DFT results

orthorhombic MgB<sub>4</sub> [Pnma], on the r2SCAN structure by diffusion Monte Carlo -> cohesive energy per atom 5.26 eV/atom
CaPtO3 [Cmcm] by r2SCAN+rVV10 -> cohesive energy per atom 5.23 eV/atom
CsCuS6 [P-1] by r2SCAN+rVV10 -> cohesive energy per atom 3.34 eV/atom